| Crystal | Symmetry | Case | Method | Remark | Result |
|---|---|---|---|---|---|
| tetragonal Al2SiTe | I-42d, #122 | silicon vacancy defect (Vac(Si)), under the most favorable growth conditions for the defect | r²SCAN+rVV10 with HSE06 band edges | further charges may be stable | formation energy with Fermi level at valence band top (charge -4) 8.68 eV |
| monoclinic Rb2YScTe4 | P2/m, #10 | interstitial hydrogen atom (H(i)), under the most favorable growth conditions for the defect | r²SCAN+rVV10 with HSE06 band edges | further charges may be stable | formation energy with Fermi level at valence band top (charge +1) 1.14 eV; formation energy with Fermi level at valence band top (charge -1) 2.77 eV |
| 1T-platinum(IV) sulfide | - | selenium at the sulfur position (Se(S)), under the most favorable growth conditions for the defect | r²SCAN+rVV10 with HSE06 band edges | - | formation energy with Fermi level at valence band top (charge 0) 0.02 eV |
| monoclinic lanthanum dititanate | - | lanthanum vacancy defect (Vac(La)), under growth conditions most conducive to the defect, on the 2a site at (0.23, 0.59, 0.4) | r²SCAN with HSE06 band edges | further charges may be stable | formation energy with Fermi level at valence band top (charge +3) 2.66 eV; formation energy with Fermi level at valence band top (charge +2) 3.10 eV; formation energy with Fermi level at valence band top (charge +1) 4.04 eV; formation energy with Fermi level at valence band top (charge 0) 5.09 eV; formation energy with Fermi level at valence band top (charge -1) 6.07 eV; formation energy with Fermi level at valence band top (charge -3) 8.43 eV |